Zr2NH2 (space group P-3m1) by r2SCAN+rVV10 -> unit cell volume 50.90 Å³, number of formula units Z 1
HfCu (space group Cm) by PET-OMAD-S (machine-learned potential) -> unit cell volume 262.7 Å³, number of formula units Z 8
NaFeO3 (space group R-3) by HSE06 -> unit cell volume (hexagonal axes, Z = 6) 329.9 Å³, volume per atom 11.00 Å³
Zr2SSe3 (space group P3m1) by GFN1-xTB (tight binding) (remark: doubtful: it relaxed to a cell whose proportions differ from the given one's by over 8%) -> unit cell volume 277.4 Å³, number of formula units Z 2
Be2GeSiAs3P (space group P1) by MACE-MPA-0+D3(BJ) (machine-learned potential) -> unit cell volume 147.6 Å³, number of formula units Z 1, volume per atom 18.45 Å³
Nb3Pd (space group Cmmm) by r2SCAN -> unit cell volume 136.8 Å³, number of formula units Z 2
Pt3Sn (space group Fm-3m) by TM -> unit cell volume 260.7 Å³, number of formula units Z 4
RbScInSe3 (space group C2/m) by HSE06 -> unit cell volume 829.4 Å³, number of formula units Z 4, volume per atom 34.56 Å³
LiLa2RuO6 (space group P21/c) by MACE-MPA-0 (machine-learned potential) -> unit cell volume (Z = 2) 252.1 Å³
B1 vanadium(IV) carbide by CHGNet 0.3.0 (machine-learned potential) -> unit cell volume 72.15 Å³, number of atoms in the cell 8
magnesium thioaluminate (space group I-42d) by r2SCAN -> unit cell volume (28 atoms) 669.2 Å³
TaMo2N3 (space group Amm2) by vdW-DF2 -> unit cell volume 134.1 Å³, number of formula units Z 2
Ga4PN2Sb (space group I-42m) by PBE+D3(BJ) -> unit cell volume (16 atoms) 278.0 Å³
Mg4Rh3Au (space group Im-3m) by PET-OMAD-S (machine-learned potential) -> unit cell volume (Z = 2) 241.4 Å³, volume per atom 15.09 Å³
PtB (space group P63/mmc) by SOGGA -> unit cell volume 42.95 Å³, number of atoms in the cell 4, volume per atom 10.74 Å³
dolerophanite (copper(II) oxysulfate) by optB86b-vdW -> unit cell volume 385.0 Å³, number of atoms in the cell 32
C20H14N2O (space group P-1) by r2SCAN+rVV10 -> unit cell volume 723.7 Å³, number of atoms in the cell 74
Ta4Nb3V (space group P4/mmm) by vdW-DF3-opt2 -> unit cell volume 137.8 Å³, number of formula units Z 1
V3Cr5 (space group P4/mmm) by AM05 -> unit cell volume 93.89 Å³, number of atoms in the cell 8
carborundum (space group P63/mmc) by PBE -> unit cell volume 33.94 Å³, number of atoms in the cell 4
LaLuP2 (space group R-3m) by r2SCAN -> unit cell volume (hexagonal axes, Z = 3) 292.5 Å³, volume per atom 24.38 Å³
IrCo5 (space group Cmmm) by MACE-MPA-0 (machine-learned potential) -> unit cell volume (Z = 2) 139.9 Å³
HfVN2 (space group P-6m2) by PBEsol -> unit cell volume (Z = 1) 39.57 Å³
Rb2CaH4 (space group I4/mmm) by r2SCAN+rVV10 -> unit cell volume 290.9 Å³, number of formula units Z 2, volume per atom 20.78 Å³
BaLaSbO5 (space group P21) by r2SCAN -> unit cell volume 732.0 Å³, number of formula units Z 6
ordered Hf0.5Zr0.5Ge2 (space group Amm2) by r2SCAN -> unit cell volume (12 atoms) 216.2 Å³, volume per atom 18.02 Å³
iron dioxide (space group P42nm) by PBEsol -> unit cell volume (6 atoms) 51.87 Å³
ordered Hf0.5Zr0.5Ga (space group P21/c) by PBEsol -> unit cell volume 294.3 Å³, number of atoms in the cell 16
ordered NiGe0.5Si0.5 (space group Pmc21) by LDA -> unit cell volume (8 atoms) 97.57 Å³
W4GaS8 (space group F-43m) by PBE -> unit cell volume (Z = 4) 942.3 Å³, volume per atom 18.12 Å³
IrPtRh4Ni2Al8 (space group Imm2) by PET-OMat-S (machine-learned potential) -> unit cell volume (Z = 2) 429.4 Å³, volume per atom 13.42 Å³
Ce2Os9B6 (space group P6/mmm) by PBE -> unit cell volume (17 atoms) 240.0 Å³